Within r2SCAN+rVV10, TaNb2VTe8 (R3m, no. 160) is found to have a formation energy of -0.47 eV per atom.
the (100) CoCu8 surface (I4/mmm, no. 139) (thickness t = 11.3 Å) was studied in EAM (force field), where its surface energy equals 1.74 J/m².
Ti2Zn3Ga3 (Pmmm, no. 47) was studied in DFT (r2SCAN), where its plasma frequency equals 4.93 eV, its rms Fermi velocity equals 6.72 ×10⁵ m/s, its resistivity times mean free path equals 14.6 ×10⁻¹⁶ Ω m², its lowest plasma frequency equals 4.80 eV, its highest plasma frequency equals 5.07 eV and its resistivity times mean free path along best axis equals 13.6 ×10⁻¹⁶ Ω m².
HfRhPd2 (P4/mmm, no. 123) was studied in DFT (r2SCAN), where its field gradient Vzz (Pd) equals -6.65 ×10²¹ V/m², its field gradient's asymmetry (Pd) equals 0.13, its quadrupole coupling size (Pd) equals 106 MHz and its highest NQR line (Pd) equals 31.7 MHz.
Within HISS, TaNb2Au3 (P4/mmm, no. 123) is found to have a calculated band gap of 0.00 eV.
Within DFT (r2SCAN), Cs3CrH6 (Fm-3m, no. 225) is found to have a volume of 19.7 Å³ per atom.
Mg2Mn(PO4)2 (P2_1/c, no. 14) was studied in r2SCAN+U, where its largest spin moment within a sphere equals 4.26 μB, its mean spin splitting in the top 1 eV of filled states equals 0.006 eV, its mean spin splitting in the bottom 1 eV of empty states equals 0.014 eV and its best other order less best altermagnet equals 0.3 meV per magnetic atom.
The Ge–P complex (Ge(Si)–P(Si)) in beta-silicon nitride was studied in PBE0 (remark: Ge_Si–P_Si(-3) has rearranged away from the named sites; some electrons of Ge_Si–P_Si(-3) may be the host's own), where its transition level above valence band (-1/-3) equals 5.41 eV.